Calculated properties

Calculations on Ta$_{2}$GeC (#71) with PET-OMAD-S (machine-learned potential) yield a cell volume (8 atoms) of 117.0 Å³ and a volume per atom of 14.63 Å³. Calculations on the Hf-Rh-Au compound Hf$_{2}$RhAu$_{3}$ (#99) with DFT-PBEsol yield a cell volume V (6 atoms) of 104.5 Å³ and a volume per atom of 17.42 Å³.